At the r2SCAN+SOC level, p-type carriers in cubic Zn2Ge3O8 [P4_332] shows a Seebeck coefficient (1e+18 cm⁻³ doping, 300 K) of 752 μV K⁻¹, a Seebeck coefficient (1e+19 cm⁻³ doping, 300 K) of 553 μV K⁻¹, a Seebeck coefficient (1e+20 cm⁻³ doping, 300 K) of 356 μV K⁻¹ and a Seebeck coefficient (1e+21 cm⁻³ doping, 300 K) of 168 μV K⁻¹.
According to r2SCAN+SOC, p-type carriers in kuksite (Pb3Zn3(TeO6)(PO4)2) (remark: The holes are so heavy that they may hop rather than move in bands, which the calculation assumes) has a Seebeck coefficient (1e+18 cm⁻³ doping, 300 K) of 734 μV K⁻¹, a Seebeck coefficient (1e+19 cm⁻³ doping, 300 K) of 535 μV K⁻¹, a Seebeck coefficient (1e+20 cm⁻³ doping, 300 K) of 338 μV K⁻¹ and a Seebeck coefficient (1e+21 cm⁻³ doping, 300 K) of 145 μV K⁻¹.
At the r2SCAN+SOC level, conduction-band electrons in chalcopyrite CdSiAs2 shows a Seebeck coefficient (1e+18 cm⁻³ doping, 300 K) of -181 μV K⁻¹, a Seebeck coefficient (1e+19 cm⁻³ doping, 300 K) of -57 μV K⁻¹ and a Seebeck coefficient (1e+20 cm⁻³ doping, 300 K) of -62 μV K⁻¹.
At the HSE06+SOC level, electrons in BaGa2O4 [Ama2] shows a Seebeck coefficient (1e+18 cm⁻³ doping, 300 K) of -372 μV K⁻¹, a Seebeck coefficient (1e+19 cm⁻³ doping, 300 K) of -184 μV K⁻¹ and a Seebeck coefficient (1e+20 cm⁻³ doping, 300 K) of -54 μV K⁻¹.
At the r2SCAN+SOC level, electrons in In3AlN4 [Cm] (remark: The undoped crystal's own electrons and holes change the coefficient by 10 μV/K or more up to 10¹⁸ per cm³ at 900 K, and the second set's often at heavier doping and lower temperature too. Those values hang on the gap, and on giving electrons and holes the same relaxation time. r2SCAN usually makes a gap too narrow. HSE06 gives these bands a gap of 1.42 eV) shows a Seebeck coefficient (1e+18 cm⁻³ doping, 300 K) of -215 μV K⁻¹, a Seebeck coefficient (1e+19 cm⁻³ doping, 300 K) of -74 μV K⁻¹ and a Seebeck coefficient (1e+20 cm⁻³ doping, 300 K) of -23 μV K⁻¹.
At the r2SCAN+SOC level, p-type carriers in orthorhombic BaIn2Se2S2 [Cccm] shows a Seebeck coefficient (1e+18 cm⁻³ doping, 300 K) of 509 μV K⁻¹, a Seebeck coefficient (1e+19 cm⁻³ doping, 300 K) of 315 μV K⁻¹, a Seebeck coefficient (1e+20 cm⁻³ doping, 300 K) of 147 μV K⁻¹ and a Seebeck coefficient (1e+21 cm⁻³ doping, 300 K) of 60 μV K⁻¹.
According to HSE06+SOC, p-type carriers in triclinic C12H12CdN12 [P-1] (remark: The holes are so heavy that they may hop rather than move in bands, which the calculation assumes) has a Seebeck coefficient (1e+18 cm⁻³ doping, 300 K) of 745 μV K⁻¹, a Seebeck coefficient (1e+19 cm⁻³ doping, 300 K) of 547 μV K⁻¹, a Seebeck coefficient (1e+20 cm⁻³ doping, 300 K) of 348 μV K⁻¹ and a Seebeck coefficient (1e+21 cm⁻³ doping, 300 K) of 148 μV K⁻¹.
At the HSE06+SOC level, p-type carriers in monoclinic NH4Ga(NH3)F4 [C2/m] shows a Seebeck coefficient (1e+18 cm⁻³ doping, 300 K) of 756 μV K⁻¹, a Seebeck coefficient (1e+19 cm⁻³ doping, 300 K) of 558 μV K⁻¹, a Seebeck coefficient (1e+20 cm⁻³ doping, 300 K) of 359 μV K⁻¹ and a Seebeck coefficient (1e+21 cm⁻³ doping, 300 K) of 156 μV K⁻¹.
At the r2SCAN+SOC level, electrons in AgHgPS4 [Pc] shows a Seebeck coefficient (1e+18 cm⁻³ doping, 300 K) of -347 μV K⁻¹, a Seebeck coefficient (1e+19 cm⁻³ doping, 300 K) of -164 μV K⁻¹, a Seebeck coefficient (1e+20 cm⁻³ doping, 300 K) of -49 μV K⁻¹ and a Seebeck coefficient (1e+21 cm⁻³ doping, 300 K) of -46 μV K⁻¹.
According to r2SCAN+SOC, p-type carriers in alpha-V2O5 [Pmmn] has a Seebeck coefficient (1e+18 cm⁻³ doping, 300 K) of 702 μV K⁻¹, a Seebeck coefficient (1e+19 cm⁻³ doping, 300 K) of 504 μV K⁻¹, a Seebeck coefficient (1e+20 cm⁻³ doping, 300 K) of 308 μV K⁻¹ and a Seebeck coefficient (1e+21 cm⁻³ doping, 300 K) of 133 μV K⁻¹.
According to HSE06+SOC, holes in RbY(SeO3)Cl2 [P-1] (remark: The holes are so heavy that they may hop rather than move in bands, which the calculation assumes) has a Seebeck coefficient (1e+18 cm⁻³ doping, 300 K) of 710 μV K⁻¹, a Seebeck coefficient (1e+19 cm⁻³ doping, 300 K) of 512 μV K⁻¹, a Seebeck coefficient (1e+20 cm⁻³ doping, 300 K) of 315 μV K⁻¹ and a Seebeck coefficient (1e+21 cm⁻³ doping, 300 K) of 129 μV K⁻¹.
At the HSE06+SOC level, p-type carriers in tetragonal Cu3PO4 [I-42m] shows a Seebeck coefficient (1e+18 cm⁻³ doping, 300 K) of 714 μV K⁻¹, a Seebeck coefficient (1e+19 cm⁻³ doping, 300 K) of 516 μV K⁻¹, a Seebeck coefficient (1e+20 cm⁻³ doping, 300 K) of 321 μV K⁻¹ and a Seebeck coefficient (1e+21 cm⁻³ doping, 300 K) of 148 μV K⁻¹.
According to HSE06+SOC, conduction-band electrons in monoclinic Ca2(BO3)Cl [P2_1/c] has a Seebeck coefficient (1e+18 cm⁻³ doping, 300 K) of -395 μV K⁻¹, a Seebeck coefficient (1e+19 cm⁻³ doping, 300 K) of -205 μV K⁻¹ and a Seebeck coefficient (1e+20 cm⁻³ doping, 300 K) of -70 μV K⁻¹.
According to HSE06+SOC, conduction-band electrons in trigonal Mg2Al2S5 [P-3m1] has a Seebeck coefficient (1e+18 cm⁻³ doping, 300 K) of -534 μV K⁻¹, a Seebeck coefficient (1e+19 cm⁻³ doping, 300 K) of -338 μV K⁻¹, a Seebeck coefficient (1e+20 cm⁻³ doping, 300 K) of -161 μV K⁻¹ and a Seebeck coefficient (1e+21 cm⁻³ doping, 300 K) of -49 μV K⁻¹.
According to HSE06+SOC, p-type carriers in tetragonal Na2UF8 [I4/mmm] (remark: The holes are so heavy that they may hop rather than move in bands, which the calculation assumes) has a Seebeck coefficient (1e+18 cm⁻³ doping, 300 K) of 695 μV K⁻¹, a Seebeck coefficient (1e+19 cm⁻³ doping, 300 K) of 497 μV K⁻¹, a Seebeck coefficient (1e+20 cm⁻³ doping, 300 K) of 302 μV K⁻¹ and a Seebeck coefficient (1e+21 cm⁻³ doping, 300 K) of 133 μV K⁻¹.
According to HSE06+SOC, conduction-band electrons in hexagonal Hf2TlC [P6_3/mmc] has a Seebeck coefficient (1e+18 cm⁻³ doping, 300 K) of 1 μV K⁻¹, a Seebeck coefficient (1e+19 cm⁻³ doping, 300 K) of 1 μV K⁻¹ and a Seebeck coefficient (1e+21 cm⁻³ doping, 300 K) of -1 μV K⁻¹.
According to r2SCAN+SOC, holes in Sr2Mg(BO3)2 [R-3m] has a Seebeck coefficient (1e+18 cm⁻³ doping, 300 K) of 552 μV K⁻¹, a Seebeck coefficient (1e+19 cm⁻³ doping, 300 K) of 355 μV K⁻¹, a Seebeck coefficient (1e+20 cm⁻³ doping, 300 K) of 171 μV K⁻¹ and a Seebeck coefficient (1e+21 cm⁻³ doping, 300 K) of 50 μV K⁻¹.
At the HSE06+SOC level, p-type carriers in tetragonal ordered Ba0.5Sr0.5MgF4 [I-4] (remark: The holes are so heavy that they may hop rather than move in bands, which the calculation assumes) shows a Seebeck coefficient (1e+18 cm⁻³ doping, 300 K) of 765 μV K⁻¹, a Seebeck coefficient (1e+19 cm⁻³ doping, 300 K) of 567 μV K⁻¹, a Seebeck coefficient (1e+20 cm⁻³ doping, 300 K) of 370 μV K⁻¹ and a Seebeck coefficient (1e+21 cm⁻³ doping, 300 K) of 184 μV K⁻¹.
At the HSE06+SOC level, p-type carriers in monoclinic Ga3AsTe2Se [Cm] shows a Seebeck coefficient (1e+18 cm⁻³ doping, 300 K) of 419 μV K⁻¹, a Seebeck coefficient (1e+19 cm⁻³ doping, 300 K) of 232 μV K⁻¹, a Seebeck coefficient (1e+20 cm⁻³ doping, 300 K) of 96 μV K⁻¹ and a Seebeck coefficient (1e+21 cm⁻³ doping, 300 K) of 37 μV K⁻¹.
At the HSE06+SOC level, conduction-band electrons in orthorhombic ScGaS3 [Pnma] shows a Seebeck coefficient (1e+18 cm⁻³ doping, 300 K) of -629 μV K⁻¹, a Seebeck coefficient (1e+19 cm⁻³ doping, 300 K) of -431 μV K⁻¹, a Seebeck coefficient (1e+20 cm⁻³ doping, 300 K) of -240 μV K⁻¹ and a Seebeck coefficient (1e+21 cm⁻³ doping, 300 K) of -91 μV K⁻¹.
At the r2SCAN+SOC level, conduction-band electrons in monoclinic ScInF4 [C2/c] shows a Seebeck coefficient (1e+18 cm⁻³ doping, 300 K) of -654 μV K⁻¹, a Seebeck coefficient (1e+19 cm⁻³ doping, 300 K) of -456 μV K⁻¹, a Seebeck coefficient (1e+20 cm⁻³ doping, 300 K) of -259 μV K⁻¹ and a Seebeck coefficient (1e+21 cm⁻³ doping, 300 K) of -80 μV K⁻¹.
According to r2SCAN+SOC, electrons in BaPtTeO6 [P312] has a Seebeck coefficient (1e+18 cm⁻³ doping, 300 K) of -578 μV K⁻¹, a Seebeck coefficient (1e+19 cm⁻³ doping, 300 K) of -381 μV K⁻¹, a Seebeck coefficient (1e+20 cm⁻³ doping, 300 K) of -203 μV K⁻¹ and a Seebeck coefficient (1e+21 cm⁻³ doping, 300 K) of -101 μV K⁻¹.
At the r2SCAN+SOC level, electrons in HfTi2Pd4Sb4 [I-42m] (remark: The undoped crystal's own electrons and holes change the coefficient by 10 μV/K or more up to 10¹⁸ per cm³ at 600 K and up to 10¹⁹ at 900 K, and the second set's often at heavier doping and lower temperature too. Those values, of which some even have their sign reversed, hang on the gap, and on giving electrons and holes the same relaxation time) shows a Seebeck coefficient (1e+18 cm⁻³ doping, 300 K) of -626 μV K⁻¹, a Seebeck coefficient (1e+19 cm⁻³ doping, 300 K) of -429 μV K⁻¹, a Seebeck coefficient (1e+20 cm⁻³ doping, 300 K) of -240 μV K⁻¹ and a Seebeck coefficient (1e+21 cm⁻³ doping, 300 K) of -94 μV K⁻¹.
At the HSE06+SOC level, holes in CuAu-ordered CuInS2 [P-4m2] shows a Seebeck coefficient (1e+18 cm⁻³ doping, 300 K) of 584 μV K⁻¹, a Seebeck coefficient (1e+19 cm⁻³ doping, 300 K) of 388 μV K⁻¹, a Seebeck coefficient (1e+20 cm⁻³ doping, 300 K) of 205 μV K⁻¹ and a Seebeck coefficient (1e+21 cm⁻³ doping, 300 K) of 65 μV K⁻¹.
At the r2SCAN+SOC level, p-type carriers in c-Zr3N4 (remark: The undoped crystal's own electrons and holes change the coefficient by 10 μV/K or more up to 10¹⁸ per cm³ at 900 K, and the second set's often at heavier doping and lower temperature too. Those values hang on the gap, and on giving electrons and holes the same relaxation time. r2SCAN usually makes a gap too narrow. HSE06 gives these bands a gap of 1.53 eV) shows a Seebeck coefficient (1e+18 cm⁻³ doping, 300 K) of 531 μV K⁻¹, a Seebeck coefficient (1e+19 cm⁻³ doping, 300 K) of 336 μV K⁻¹, a Seebeck coefficient (1e+20 cm⁻³ doping, 300 K) of 163 μV K⁻¹ and a Seebeck coefficient (1e+21 cm⁻³ doping, 300 K) of 53 μV K⁻¹.
At the r2SCAN+SOC level, conduction-band electrons in monoclinic CaZnTi2O6 [C2/c] shows a Seebeck coefficient (1e+18 cm⁻³ doping, 300 K) of -746 μV K⁻¹, a Seebeck coefficient (1e+19 cm⁻³ doping, 300 K) of -548 μV K⁻¹, a Seebeck coefficient (1e+20 cm⁻³ doping, 300 K) of -350 μV K⁻¹ and a Seebeck coefficient (1e+21 cm⁻³ doping, 300 K) of -154 μV K⁻¹.
At the r2SCAN+SOC level, conduction-band electrons in rhombohedral CoAuS2 [R-3m] (remark: The undoped crystal's own electrons and holes change the coefficient by 10 μV/K or more up to 10¹⁹ per cm³ at 600 K and up to 10²⁰ at 900 K, and the second set's often at heavier doping and lower temperature too. Those values hang on the gap, and on giving electrons and holes the same relaxation time. r2SCAN usually makes a gap too narrow. HSE06 gives these bands a gap of 1.19 eV) shows a Seebeck coefficient (1e+18 cm⁻³ doping, 300 K) of -578 μV K⁻¹, a Seebeck coefficient (1e+19 cm⁻³ doping, 300 K) of -381 μV K⁻¹, a Seebeck coefficient (1e+20 cm⁻³ doping, 300 K) of -193 μV K⁻¹ and a Seebeck coefficient (1e+21 cm⁻³ doping, 300 K) of -64 μV K⁻¹.
According to HSE06+SOC, p-type carriers in monoclinic CdAl4O7 [C2/c] has a Seebeck coefficient (1e+18 cm⁻³ doping, 300 K) of 688 μV K⁻¹, a Seebeck coefficient (1e+19 cm⁻³ doping, 300 K) of 489 μV K⁻¹, a Seebeck coefficient (1e+20 cm⁻³ doping, 300 K) of 290 μV K⁻¹ and a Seebeck coefficient (1e+21 cm⁻³ doping, 300 K) of 78 μV K⁻¹.
At the r2SCAN+SOC level, conduction-band electrons in orthorhombic Cu2O [Imma] (remark: The undoped crystal's own electrons and holes change the coefficient by 10 μV/K or more up to 10¹⁸ per cm³ at 300 K, up to 10¹⁹ at 600 K and up to 10¹⁹ at 900 K, and the second set's often at heavier doping and lower temperature too. Those values hang on the overlap, and on giving electrons and holes the same relaxation time. r2SCAN can close a real gap. HSE06 gives these bands a gap of 0.80 eV) shows a Seebeck coefficient (1e+18 cm⁻³ doping, 300 K) of -61 μV K⁻¹, a Seebeck coefficient (1e+19 cm⁻³ doping, 300 K) of -56 μV K⁻¹ and a Seebeck coefficient (1e+20 cm⁻³ doping, 300 K) of -21 μV K⁻¹.
According to HSE06+SOC, p-type carriers in kesterite Ag2ZnSiSe4 has a Seebeck coefficient (1e+18 cm⁻³ doping, 300 K) of 575 μV K⁻¹, a Seebeck coefficient (1e+19 cm⁻³ doping, 300 K) of 383 μV K⁻¹, a Seebeck coefficient (1e+20 cm⁻³ doping, 300 K) of 225 μV K⁻¹ and a Seebeck coefficient (1e+21 cm⁻³ doping, 300 K) of 102 μV K⁻¹.
At the r2SCAN+SOC level, electrons in As2Se3 [R-3m] (remark: The undoped crystal's own electrons and holes change the coefficient by 10 μV/K or more up to 10¹⁸ per cm³ at 600 K and up to 10¹⁹ at 900 K, and the second set's often at heavier doping and lower temperature too. Those values hang on the gap, and on giving electrons and holes the same relaxation time. r2SCAN usually makes a gap too narrow. HSE06 gives these bands a gap of 0.74 eV) shows a Seebeck coefficient (1e+18 cm⁻³ doping, 300 K) of -335 μV K⁻¹, a Seebeck coefficient (1e+19 cm⁻³ doping, 300 K) of -191 μV K⁻¹, a Seebeck coefficient (1e+20 cm⁻³ doping, 300 K) of -93 μV K⁻¹ and a Seebeck coefficient (1e+21 cm⁻³ doping, 300 K) of -47 μV K⁻¹.
At the HSE06+SOC level, holes in Hg(NH2)Cl [Pmma] shows a Seebeck coefficient (1e+18 cm⁻³ doping, 300 K) of 593 μV K⁻¹, a Seebeck coefficient (1e+19 cm⁻³ doping, 300 K) of 397 μV K⁻¹, a Seebeck coefficient (1e+20 cm⁻³ doping, 300 K) of 211 μV K⁻¹ and a Seebeck coefficient (1e+21 cm⁻³ doping, 300 K) of 68 μV K⁻¹.